At the DFT-r2SCAN level, the (10-11) surface of Ba3(BO3)2 [R-3c] (ending in O over BaBO) shows a Δz of surface O (positive away from the slab center) of -1.72 angstrom. According to DFT-r2SCAN, the (110) surface of PtMg$_{2}$ [I4/mcm] (outermost layer a half layer of Mg, subsurface Mg) has a Δz of surface Mg (positive away from the slab center) of -0.18 angstrom. At the r2SCAN+rVV10 level, the (130) surface of UAuRbSe$_{3}$ [Cmcm] (outermost layer Au, subsurface Rb) shows a Δz of surface Au (positive away from the slab center) of -0.50 angstrom. At the r2SCAN+rVV10 level, the (100) surface of InGa3Sb4 [P-43m] (ending in half a plane of Ga over 2 Sb) shows a Δz of surface Ga (positive away from the slab center) of -1.36 angstrom. According to r2SCAN+U, the (100) surface of V$_{2}$CoCaBa$_{2}$F$_{14}$ [C2/c] (outermost layer a half layer of F, subsurface Ba) has a Δz of surface F (positive away from the slab center) of -0.01 angstrom. At the DFT-r2SCAN level, the (100) surface of YHfRu2 [P4/mmm] (ending in half a plane of Ru over YHf) shows a Δz of surface Ru (positive away from the slab center) of -0.34 angstrom. According to DFT-r2SCAN, the (0001) surface of Sr$_{3}$GeN$_{3}$ [R$\bar{3}$] (outermost layer 3 Sr, subsurface Ge) has a Δz of surface Sr (positive away from the slab center) of -0.14 angstrom. According to DFT-r2SCAN, the (11$\bar{2}$0) surface of SrGeTeO$_{6}$ [P312] (outermost layer 2 O, subsurface O) has a Δz of surface O (positive away from the slab center) of 0.07 angstrom. At the DFT-r2SCAN level, the (101) surface of Ru$_{2}$BaP$_{2}$ [I4/mmm] (outermost layer a half layer of Ba, subsurface Ru) shows a Δz of surface Ba (positive away from the slab center) of -0.25 angstrom. At the DFT-r2SCAN level, the (100) surface of In$_{6}$ZrSc$_{5}$ [Immm] (outermost layer In6ZrSc5, subsurface In6ZrSc5) shows a Δz of surface Sc (positive away from the slab center) of 0.04 angstrom, a Δz of surface In (positive away from the slab center) of 0.04 angstrom and a Δz of surface Zr (positive away from the slab center) of -0.07 angstrom. At the DFT-r2SCAN level, the (10$\bar{1}$0) surface of Al$_{4}$Zr$_{5}$ [P6$_{3}$/mcm] (outermost layer Al, subsurface Zr) shows a Δz of surface Al (positive away from the slab center) of -0.06 angstrom. According to r2SCAN+U, the (111) surface of Ni$_{3}$CaO$_{4}$ [Pm$\bar{3}$n] (outermost layer a half layer of Ca, subsurface Ni$_{3}$O$_{4}$) has a Δz of surface Ca (positive away from the slab center) of -0.09 angstrom. According to DFT-r2SCAN, the (110) surface of Zn3V2O8 [Cmce] (ending in O over half a plane of O and ZnVO) has a Δz of surface O (positive away from the slab center) of 0.17 angstrom. According to DFT-r2SCAN, the (011) surface of GaZn$_{5}$Zr$_{6}$ [Immm] (outermost layer a half layer of Zn, subsurface Zr, Zn, Zr, Zn, Zr and Ga) has a Δz of surface Zn (positive away from the slab center) of -0.06 angstrom. At the DFT-r2SCAN level, the (10$\bar{1}$1) surface of calcite-type GaBO$_{3}$ (outermost layer a half layer of BO, subsurface O) shows a Δz of surface B (positive away from the slab center) of -0.46 angstrom and a Δz of surface O (positive away from the slab center) of 0.06 angstrom. According to r2SCAN+rVV10, the (20$\bar{1}$) surface of Ti$_{2}$CrS$_{6}$ [C2/m] (outermost layer 3 S, subsurface CrTi$_{2}$) has a Δz of surface S (positive away from the slab center) of 0.04 angstrom. At the DFT-r2SCAN level, the (110) surface of NaCaIrH6 [F-43m] (ending in 2 H over NaCaIrH2) shows a Δz of surface H (positive away from the slab center) of -0.05 angstrom. According to r2SCAN+rVV10, the (100) surface of lecontite (NH$_{4}$NaSO$_{4}$·2H$_{2}$O) (outermost layer O (out of NaO), subsurface a half layer of H, Na (out of NaO), O, NH$_{3}$SO, H$_{2}$O$_{3}$, 2 H, 2 H, H$_{2}$O$_{3}$, NH$_{3}$SO, O, NaO, 2 H, NaO and O) has a Δz of surface O (positive away from the slab center) of -0.52 angstrom. At the DFT-r2SCAN level, the (101) surface of V$_{2}$CuO$_{6}$ [P$\bar{1}$] (outermost layer O, subsurface 2 O) shows a Δz of surface O (positive away from the slab center) of 0.10 angstrom. At the DFT-r2SCAN level, the (100) surface of Y4PtS2 [Cmcm] (ending in Y4PtS2 over Y4PtS2) shows a Δz of surface S (positive away from the slab center) of 0.05 angstrom and a Δz of surface Pt (positive away from the slab center) of -0.18 angstrom. According to DFT-r2SCAN, the (011) surface of Na$_{2}$S$_{2}$O$_{6}$·2H$_{2}$O [Pnma] (outermost layer H, subsurface O) has a Δz of surface H (positive away from the slab center) of -0.08 angstrom. According to DFT-r2SCAN, the (112) surface of La2MoO6 [I41/acd] (ending in O over 2 La) has a Δz of surface O (positive away from the slab center) of 0.10 angstrom. At the r2SCAN+U level, the (10$\bar{1}$4) surface of SnNiF$_{6}$ [R$\bar{3}$] (outermost layer a half layer of F, subsurface a half layer of F and NiSnF$_{2}$) shows a Δz of surface F (positive away from the slab center) of 0.00 angstrom.